DFT results

With r2SCAN+rVV10, we obtain for NaCu2TeCl8 in P-1 an E_above_hull of 43 meV/atom, an E_coh of 2.84 eV/atom, a mass per unit volume of 3.19 g cm⁻³ and a formation energy E_f calculated with spin–orbit coupling (SOC) of -0.965 eV/atom.
With DFT-r2SCAN, we obtain for Li3GaGeO5 in Pna21, orthorhombic an E_above_hull of 0.0 meV/atom, an E_coh of 4.74 eV/atom and a mass per unit volume of 3.81 g cm⁻³.
Calculations on C14H20N6O8S2Zn in P-1, triclinic with r2SCAN+rVV10 yield an E_above_hull of 219 meV/atom, an E_coh of 4.60 eV/atom and a mass per unit volume of 1.78 g cm⁻³.
With r2SCAN+U, we obtain for spinel manganese dioxide an E_above_hull of 67 meV/atom and a mass per unit volume of 4.40 g cm⁻³. In the lab, MnO2 (pyrolusite, P42/mnm) shows a density of 5 g/cm³ (specific gravity).
Calculations on CsMo4O4(P3O10)(P2O7)2 in P-1, triclinic with r2SCAN+U yield an E_above_hull of 0.0 meV/atom and a mass per unit volume of 3.23 g cm⁻³.
Calculations on Na2PtCl2F4 in C2/m with DFT-r2SCAN yield an E_above_hull of 46 meV/atom, an E_coh of 3.48 eV/atom, a mass per unit volume of 3.58 g cm⁻³ and a formation energy E_f calculated with spin–orbit coupling (SOC) of -1.946 eV/atom.
Calculations on ZnScF5 in C2/c, monoclinic with DFT-r2SCAN yield an E_above_hull of 63 meV/atom, an E_coh of 4.89 eV/atom and a mass per unit volume of 3.63 g cm⁻³.
Calculations on enargite (Cu3AsS4) with DFT-r2SCAN yield an E_above_hull of 24 meV/atom, an E_coh of 3.58 eV/atom and a mass per unit volume of 4.52 g cm⁻³. When it is measured, the density is 4.5 g/cm³ (enargite, specific gravity).
Calculations on Y4Cu7O16 in P-1, triclinic with DFT-r2SCAN yield an E_above_hull of 57 meV/atom, an E_coh of 5.16 eV/atom and a mass per unit volume of 5.85 g cm⁻³.
Calculations on Ag2FeSnSe4 in Pmn21 with r2SCAN+rVV10 yield an E_above_hull of 46 meV/atom, an E_coh of 3.47 eV/atom, a mass per unit volume of 5.67 g cm⁻³ and a formation energy E_f calculated with spin–orbit coupling (SOC) of -0.279 eV/atom. In experiments on Ag2FeSnSe4 (phase not stated), the formation enthalpy is -252.4 kJ/mol, or -0.327 eV/atom (298 K, EMF of galvanic cells).
With r2SCAN+rVV10, we obtain for In5GaCl8 in F-43m, cubic an E_above_hull of 71 meV/atom, an E_coh of 2.99 eV/atom and a mass per unit volume of 3.24 g cm⁻³.
Calculations on Cu2MnSiTe4 in I-42m, tetragonal with r2SCAN+rVV10 yield an E_above_hull of 23 meV/atom, an E_coh of 3.52 eV/atom, a mass per unit volume of 5.57 g cm⁻³ and a formation energy E_f calculated with spin–orbit coupling (SOC) of -0.195 eV/atom.
Calculations on AlW4Se8 in F-43m, cubic with DFT-r2SCAN yield an E_above_hull of 79 meV/atom, an E_coh of 4.86 eV/atom, a mass per unit volume of 8.63 g cm⁻³ and a formation energy E_f calculated with spin–orbit coupling (SOC) of -0.558 eV/atom.
Calculations on TeI3Cl in Pmn21, orthorhombic with r2SCAN+rVV10 yield an E_above_hull of 56 meV/atom, an E_coh of 1.88 eV/atom, a mass per unit volume of 4.55 g cm⁻³ and a formation energy E_f calculated with spin–orbit coupling (SOC) of -0.239 eV/atom.
Calculations on ZrP2S7 in Fddd, orthorhombic with r2SCAN+rVV10 yield an E_above_hull of 0.0 meV/atom, an E_coh of 4.20 eV/atom and a mass per unit volume of 2.62 g cm⁻³.
With r2SCAN+rVV10, we obtain for (C12H14N2)Cl2 in P-1, triclinic an E_above_hull of 174 meV/atom, an E_coh of 4.75 eV/atom and a mass per unit volume of 1.46 g cm⁻³.
With DFT-r2SCAN, we obtain for Cm3Re2O10 in C2/m, monoclinic an E_above_hull of 10 meV/atom, an E_coh of 6.34 eV/atom, a mass per unit volume of 11.1 g cm⁻³, a net magnetic moment of 0.00 μB per formula unit and a formation energy E_f calculated with spin–orbit coupling (SOC) of -2.662 eV/atom.
With DFT-r2SCAN, we obtain for LaY3Sc4O12 in Pm an E_above_hull of 20 meV/atom, an E_coh of 7.16 eV/atom and a mass per unit volume of 5.15 g cm⁻³.
With r2SCAN+rVV10, we obtain for Cs2LiPuBr6 in P-3m1, trigonal an E_above_hull of 11 meV/atom, an E_coh of 3.56 eV/atom, a mass per unit volume of 4.81 g cm⁻³ and a formation energy E_f calculated with spin–orbit coupling (SOC) of -1.968 eV/atom.
Calculations on C17H14BFN2O2 in P21, monoclinic with r2SCAN+rVV10 yield an E_above_hull of 223 meV/atom, an E_coh of 5.28 eV/atom and a mass per unit volume of 1.46 g cm⁻³.
Calculations on Cs3Bi(PO4)2 in P-3m1, trigonal with DFT-r2SCAN yield an E_above_hull of 17 meV/atom, an E_coh of 4.67 eV/atom, a mass per unit volume of 5.15 g cm⁻³ and a formation energy E_f calculated with spin–orbit coupling (SOC) of -2.213 eV/atom.
With r2SCAN+rVV10, we obtain for C22H26O4 in P-1 an E_above_hull of 177 meV/atom, an E_coh of 4.83 eV/atom and a mass per unit volume of 1.28 g cm⁻³.
Calculations on Rb2SrNpO4 in P2/m, monoclinic with r2SCAN+U yield an E_above_hull of 0.0 meV/atom and a mass per unit volume of 6.20 g cm⁻³.
Calculations on Rb4Au6Se3S2 in P31m, trigonal with r2SCAN+rVV10 yield an E_above_hull of 7 meV/atom, an E_coh of 3.38 eV/atom, a mass per unit volume of 6.80 g cm⁻³ and a formation energy E_f calculated with spin–orbit coupling (SOC) of -0.667 eV/atom.
Calculations on Na2(SH)I in P21/m with DFT-r2SCAN yield an E_above_hull of 0.0 meV/atom, an E_coh of 2.83 eV/atom, a mass per unit volume of 2.91 g cm⁻³ and a formation energy E_f calculated with spin–orbit coupling (SOC) of -1.079 eV/atom.
Calculations on TlAgSeO4 in I-4 with DFT-r2SCAN yield an E_above_hull of 44 meV/atom, an E_coh of 3.37 eV/atom, a mass per unit volume of 5.78 g cm⁻³ and a formation energy E_f calculated with spin–orbit coupling (SOC) of -0.654 eV/atom.
With r2SCAN+U, we obtain for NaScPuCl6 in P-31c, trigonal an E_above_hull of 29 meV/atom and a mass per unit volume of 3.54 g cm⁻³.
With DFT-r2SCAN, we obtain for ThPa2O7 in R-3m, rhombohedral an E_above_hull of 8 meV/atom, an E_coh of 7.80 eV/atom, a mass per unit volume of 9.62 g cm⁻³ and a formation energy E_f calculated with spin–orbit coupling (SOC) of -3.960 eV/atom.
With r2SCAN+rVV10, we obtain for AgMgBr4 in P-1, triclinic an E_above_hull of 21 meV/atom, an E_coh of 2.81 eV/atom and a mass per unit volume of 4.60 g cm⁻³.
Calculations on CrGeRuO6 in P42nm, tetragonal with r2SCAN+U yield an E_above_hull of 15 meV/atom and a mass per unit volume of 5.96 g cm⁻³.
With DFT-r2SCAN, we obtain for lanthanum selenite in P-1, triclinic an E_above_hull of 8 meV/atom, an E_coh of 4.96 eV/atom and a mass per unit volume of 4.75 g cm⁻³.
Calculations on Ba5ZrN4F2 in Amm2, orthorhombic with DFT-r2SCAN yield an E_above_hull of 35 meV/atom, an E_coh of 4.85 eV/atom and a mass per unit volume of 5.45 g cm⁻³.